DFT results

BiRhTe in P213, No. 198 by r²SCAN → mh* along the heaviest direction 0.29 m_0, separation ΔE between the top valence band and the next lower band at the hole band edge 0.71 eV, smallest vertical gap to the next band up among states near the conduction band edge 0.00 eV, smallest energy separation to the next band among states near the valence band maximum 0.43 eV, Nv*K* (electrons, r2SCAN) 3.7
La2SnCl2 in R-3m, No. 166 by HSE06 → calculated smallest direct gap 0.76 eV
MoAu2Al7 in I4/mmm, No. 139 by r²SCAN → cell volume per atom 16.9 Å^3/atom
MgHg2MnTe4 in I-42m, No. 121 by r2SCAN+rVV10, averaged at 300 K → avg. mh* 0.76 m_0